Simulation summary

- NbS4V in Cmmm: DFT-PBE volume of the unit cell 230.7 Å³, number of atoms in the cell 12, volume per atom 19.22 Å³